DFT results

r2SCAN meta-GGA predicts that BaZn2Sn2 (space group P4/nmm) has a volume of the conventional unit cell of 255.9 Å³ and a number of atoms in the cell of 10.

r2SCAN meta-GGA predicts that Pb2SSe (space group P3m1) has a unit-cell volume of 116.6 Å³, a number of atoms in the cell of 4 and a volume per atom of 29.14 Å³.

r2SCAN meta-GGA gives TiAlO3 (titanium aluminum oxide) (space group #62) a cell volume V (20 atoms) of 179.0 Å³ and a volume per atom of 8.950 Å³.

PET-MAD-S 1.6+D3(BJ) (machine-learned potential) gives InBNP (space group #156) a volume of the conventional unit cell (4 atoms) of 54.76 Å³ and a volume per atom of 13.69 Å³.

r²SCAN+rVV10 predicts that HgB2S2 (space group P-3m1) has a volume of the unit cell of 81.05 Å³ and a number of atoms in the cell of 5.

r2SCAN meta-GGA predicts that the Co-In-Sn compound Co4In3Sn (space group #166) has a volume of the conventional unit cell (hexagonal axes) of 360.2 Å³ and a number of formula units Z of 3.

DFT (PBEsol) predicts that Y3Si2Br (space group #164) has a unit cell volume (6 atoms) of 148.3 Å³ and a volume per atom of 24.72 Å³.

MS-B86bl predicts that the Ni-Pb compound Ni3Pb (space group #194) has a unit cell volume of 106.5 Å³ and a number of atoms in the cell of 8.